{"compound": "Ir2TiSi", "space_group": "Cmcm", "method": "r2SCAN", "unsigned on-site spin magnetic moment (Ti, w/ SOC) [μB]": 0.22}
{"compound": "Nb6CoSn2", "space_group": "P-62m", "method": "r2SCAN", "unsigned on-site spin magnetic moment (Co, w/ SOC) [μB]": 0.59}
{"compound": "Rb2MnSnS4", "space_group": "I-4", "method": "r²SCAN+rVV10", "unsigned on-site spin magnetic moment (Mn, w/ SOC) [μB]": 4.16}
{"compound": "Li2ScPaTe4", "space_group": "P2/m", "method": "r²SCAN+rVV10", "unsigned on-site spin magnetic moment (Sc, w/ SOC) [μB]": 0.22, "unsigned on-site spin magnetic moment (Pa, w/ SOC) [μB]": 1.15}
{"compound": "TlFeF4", "space_group": "C2/c", "method": "r²SCAN+U", "unsigned on-site spin magnetic moment (Fe, w/ SOC) [μB]": 4.03}
{"compound": "RbNpTaO6", "space_group": "Imma", "method": "r²SCAN+U", "unsigned on-site spin magnetic moment (Np, w/ SOC) [μB]": 0.97}
{"compound": "Cs2KUBr6", "space_group": "Fm-3m", "method": "r²SCAN+U", "unsigned on-site spin magnetic moment (U, w/ SOC) [μB]": 2.67, "total ms (with SOC) [μB per formula unit]": 2.90}
{"compound": "FeInIrO6", "space_group": "P-31c", "method": "r²SCAN+U", "unsigned on-site spin magnetic moment (Fe, w/ SOC) [μB]": 4.01, "unsigned on-site spin magnetic moment (Ir, w/ SOC) [μB]": 0.90}
{"compound": "Sc3Zr3MnSb2", "space_group": "P-62m", "method": "r2SCAN", "unsigned on-site spin magnetic moment (Zr, w/ SOC) [μB]": 0.16, "unsigned on-site spin magnetic moment (Mn, w/ SOC) [μB]": 2.95}
{"compound": "CsAmTe2", "space_group": "R-3m", "method": "r²SCAN+rVV10", "unsigned on-site spin magnetic moment (Am, w/ SOC) [μB]": 6.01, "unsigned on-site spin magnetic moment (Te, w/ SOC) [μB]": 0.14, "total ms (with SOC) [μB per formula unit]": 5.89}
{"compound": "RbVI3", "space_group": "P63cm", "method": "r²SCAN+U+rVV10", "unsigned on-site spin magnetic moment (V, w/ SOC) [μB]": 2.66}
{"compound": "VFe4Sn", "space_group": "F-43m", "method": "r2SCAN", "unsigned on-site spin magnetic moment (V, w/ SOC) [μB]": 2.17, "unsigned on-site spin magnetic moment (Fe, w/ SOC) [μB]": 2.81, "total ms (with SOC) [μB per formula unit]": 8.59}
{"compound": "FePt6Zn", "space_group": "P4/mmm", "method": "r2SCAN", "unsigned on-site spin magnetic moment (Fe, w/ SOC) [μB]": 3.53, "total ms (with SOC) [μB per formula unit]": 4.52}
{"compound": "Li2PbCuF8", "space_group": "Cmmm", "method": "r2SCAN", "unsigned on-site spin magnetic moment (Cu, w/ SOC) [μB]": 0.76}
{"compound": "CuPuH2Cl8", "space_group": "P-1", "method": "r²SCAN+U+rVV10", "unsigned on-site spin magnetic moment (Cu, w/ SOC) [μB]": 0.59, "unsigned on-site spin magnetic moment (Pu, w/ SOC) [μB]": 3.69, "total ms (with SOC) [μB per formula unit]": 2.87}
{"compound": "SrNpIrO6", "space_group": "P-31c", "method": "r²SCAN+U", "unsigned on-site spin magnetic moment (Np, w/ SOC) [μB]": 1.07, "unsigned on-site spin magnetic moment (Ir, w/ SOC) [μB]": 0.41}
{"compound": "Co2RhIrSe8", "space_group": "P2/m", "method": "r2SCAN", "unsigned on-site spin magnetic moment (Co, w/ SOC) [μB]": 1.63, "total ms (with SOC) [μB per formula unit]": 3.49}
{"compound": "CoAuSb2", "space_group": "P-3m1", "method": "r2SCAN", "unsigned on-site spin magnetic moment (Co, w/ SOC) [μB]": 0.62, "total ms (with SOC) [μB per formula unit]": 0.60}
{"compound": "CsTlNbCl6", "space_group": "C2/c", "method": "r²SCAN+rVV10", "unsigned on-site spin magnetic moment (Nb, w/ SOC) [μB]": 0.62, "total ms (with SOC) [μB per formula unit]": 1.00}
{"compound": "Fe4SnP12", "space_group": "Im-3", "method": "r2SCAN", "unsigned on-site spin magnetic moment (Fe, w/ SOC) [μB]": 0.69}
{"compound": "LaAcCr2O8", "space_group": "I-4m2", "method": "r²SCAN+U", "unsigned on-site spin magnetic moment (Cr, w/ SOC) [μB]": 0.76}
{"compound": "Np(SO4)2", "space_group": "C2/m", "method": "r²SCAN+U", "unsigned on-site spin magnetic moment (Np, w/ SOC) [μB]": 2.58, "total ms (with SOC) [μB per formula unit]": 2.88}
{"compound": "MnNiPtZn", "space_group": "I-4m2", "method": "r2SCAN", "unsigned on-site spin magnetic moment (Mn, w/ SOC) [μB]": 3.85}
{"compound": "RbRhTeO6", "space_group": "P312", "method": "r2SCAN", "unsigned on-site spin magnetic moment (Rh, w/ SOC) [μB]": 0.86}
{"compound": "HfTiPdAg", "space_group": "P4mm", "method": "r2SCAN", "unsigned on-site spin magnetic moment (Ti, w/ SOC) [μB]": 0.45}
{"compound": "Li4FeTaO6", "space_group": "C2", "method": "r²SCAN+U", "unsigned on-site spin magnetic moment (Fe, w/ SOC) [μB]": 3.98}
{"compound": "CaMgNp2O8", "space_group": "Cmmm", "method": "r²SCAN+U", "unsigned on-site spin magnetic moment (Np, w/ SOC) [μB]": 0.87}
{"compound": "Rb3UPu2Se6", "space_group": "C2/m", "method": "r²SCAN+rVV10", "unsigned on-site spin magnetic moment (U, w/ SOC) [μB]": 2.44, "unsigned on-site spin magnetic moment (Pu, w/ SOC) [μB]": 4.73, "total ms (with SOC) [μB per formula unit]": 12.58}
{"compound": "Tl3Ce2CrSe6", "space_group": "C2/m", "method": "r²SCAN+rVV10", "unsigned on-site spin magnetic moment (Ce, w/ SOC) [μB]": 0.97, "unsigned on-site spin magnetic moment (Cr, w/ SOC) [μB]": 3.07, "total ms (with SOC) [μB per formula unit]": 4.98}
{"compound": "KTlFe2Br8", "space_group": "P-1", "method": "r²SCAN+U+rVV10", "unsigned on-site spin magnetic moment (Fe, w/ SOC) [μB]": 3.88}
{"compound": "NbFe4Sn", "space_group": "F-43m", "method": "r2SCAN", "unsigned on-site spin magnetic moment (Nb, w/ SOC) [μB]": 1.00, "unsigned on-site spin magnetic moment (Fe, w/ SOC) [μB]": 2.66, "total ms (with SOC) [μB per formula unit]": 8.91}
{"compound": "YbYCl6", "space_group": "C2", "method": "r²SCAN+rVV10", "unsigned on-site spin magnetic moment (Yb, w/ SOC) [μB]": 0.80}